DFT results

GaNaBr3 in P2_1/m / r2SCAN+rVV10 / hull distance: 0.0 meV atom⁻¹ / cohesive energy Ec: 2.98 eV per atom / D_calc: 3.67 g/cm³
PdCaBa3O6 in R-3c / r2SCAN meta-GGA / hull distance: 0.0 meV atom⁻¹ / cohesive energy Ec: 5.12 eV per atom / D_calc: 6.13 g/cm³